1. tetragonal Pb5S2SeTe2 (space group I4mm, #107): optB88-vdW conventional cell volume 649.0 Å³, number of atoms in the cell 20
2. V2TeO6 (space group C2/c): r2SCAN+rVV10 conventional cell volume (Z = 4) 422.6 Å³
3. trigonal GdYbAl2O6 (space group P-3m1, #164): DFT-PBEsol conventional cell volume (10 atoms) 116.3 Å³
4. YScIn2 (space group Fm-3m): DFT-r2SCAN conventional cell volume (16 atoms) 390.2 Å³
5. orthorhombic Y2TiN3 (space group Cmmm, #65): DFT-PBEsol conventional cell volume 304.3 Å³, number of atoms in the cell 24
6. C15 NbCr2: PET-OMat (a learned potential that was trained on PBE), at its own relaxed structure and not DFT's conventional cell volume (Z = 8) 336.0 Å³
7. orthorhombic Mn4GaAl (space group Cmmm, #65): r2SCAN+rVV10 conventional cell volume (12 atoms) 135.0 Å³
8. triclinic Ni3RhPd (space group P-1, #2): DFT-r2SCAN conventional cell volume (Z = 2) 122.7 Å³
9. tetragonal Cu2GaAlTe4 (space group I-4, #82): r2SCAN+rVV10 conventional cell volume (16 atoms) 431.5 Å³, volume per atom 26.97 Å³
10. Cs2LiMn3F12 (space group R-3m): DFT-r2SCAN conventional cell volume (hexagonal axes) 821.3 Å³, number of formula units Z 3
11. wurtz-stannite Cu2CdSiS4: r2SCAN+rVV10 conventional cell volume (16 atoms) 302.1 Å³, volume per atom 18.88 Å³
12. orthorhombic YPb2 (space group Cmcm, #63): DFT (LDA) conventional cell volume (12 atoms) 314.1 Å³
13. CdSiH3F3 (space group Pmmm): SevenNet-l3i5 (machine-learned potential) conventional cell volume (Z = 1) 116.4 Å³
14. monoclinic KSbPo2 (space group C2/c, #15): r2SCAN+rVV10 conventional cell volume 651.0 Å³, number of formula units Z 4
15. orthorhombic ScAgTiS4 (space group Imma, #74): DFT-r2SCAN conventional cell volume (28 atoms) 578.1 Å³
16. orthorhombic InAlAsBi (space group Pmm2, #25): PET-OMat-S (machine-learned potential) conventional cell volume (Z = 1) 125.1 Å³, volume per atom 31.28 Å³
17. alpha-SrSiO3 (space group C2/c): DFT-HSE06 conventional cell volume (Z = 12) 898.3 Å³
18. Sb2Co2Ga2O9 (space group Pbam): PBE+U conventional cell volume 372.0 Å³, number of formula units Z 2
19. CdIrLi2 (space group I4/mmm): DFT (LDA) conventional cell volume (Z = 2) 109.2 Å³, volume per atom 13.66 Å³
20. hexagonal ZrMoN2 (space group P-6m2, #187): PET-OMAD-S (machine-learned potential) conventional cell volume 42.70 Å³, number of formula units Z 1
21. trigonal SrAg2Se2 (space group P-3m1, #164): optB88-vdW conventional cell volume 126.8 Å³, number of formula units Z 1
22. orthorhombic Co3Au (space group Pccm, #49): DFT-r2SCAN conventional cell volume (Z = 16) 809.0 Å³
23. monoclinic Lu2TaNbO8 (space group P2, #3): MACE-MPA-0 (machine-learned potential) conventional cell volume 145.2 Å³, number of atoms in the cell 12, volume per atom 12.10 Å³
24. cubic CsVCl6 (space group F-43m, #216): DFT-PBEsol conventional cell volume 1006 Å³, number of formula units Z 4